Simulation summary

formula & space group & method & result \\
\hline
NaHgSb & P63mc & r2SCAN+rVV10 & imaginary part of the interband dielectric function at 0.5 eV 4.6; imaginary part of the interband dielectric function at 0.75 eV 6.2; imaginary part of the interband dielectric function at 1 eV 10; imaginary part of the interband dielectric function at 1.25 eV 12; imaginary part of the interband dielectric function at 1.5 eV 13; imaginary part of the interband dielectric function at 2 eV 20 \\
V$_2$MnIr$_3$ & #65 & r2SCAN & imaginary part of the interband dielectric function at 3 eV 29; imaginary part of the interband dielectric function at 5 eV 9.7 \\
Ni$_5$GeSb & #123 & r2SCAN & imaginary part of the interband dielectric function at 0.5 eV 46; imaginary part of the interband dielectric function at 0.75 eV 69; imaginary part of the interband dielectric function at 1 eV 52; imaginary part of the interband dielectric function at 1.25 eV 34; imaginary part of the interband dielectric function at 1.5 eV 28; imaginary part of the interband dielectric function at 2 eV 18 \\
AcIrAsO & #129 & r2SCAN & imaginary part of the interband dielectric function at 0.5 eV 3.5; imaginary part of the interband dielectric function at 0.75 eV 4.4; imaginary part of the interband dielectric function at 1 eV 4.5; imaginary part of the interband dielectric function at 1.25 eV 6.7; imaginary part of the interband dielectric function at 1.5 eV 6.0; imaginary part of the interband dielectric function at 2 eV 4.0 \\
LiIn & Fd-3m & r2SCAN & imaginary part of the interband dielectric function at 0.5 eV 4.6; imaginary part of the interband dielectric function at 0.75 eV 18; imaginary part of the interband dielectric function at 1 eV 38; imaginary part of the interband dielectric function at 1.25 eV 36; imaginary part of the interband dielectric function at 1.5 eV 30; imaginary part of the interband dielectric function at 2 eV 33 \\
Hf2Ni3Au & P4mm & r2SCAN & imaginary part of the interband dielectric function at 3 eV 21; imaginary part of the interband dielectric function at 5 eV 10 \\
CaPt$_2$In$_3$ & #224 & r2SCAN & imaginary part of the interband dielectric function at 0.5 eV 116; imaginary part of the interband dielectric function at 0.75 eV 83; imaginary part of the interband dielectric function at 1 eV 48; imaginary part of the interband dielectric function at 1.25 eV 33; imaginary part of the interband dielectric function at 1.5 eV 20; imaginary part of the interband dielectric function at 2 eV 11 \\
Ba$_2$AuIn$_4$Ga$_3$ & #115 & r2SCAN & imaginary part of the interband dielectric function at 3 eV 15; imaginary part of the interband dielectric function at 5 eV 5.0 \\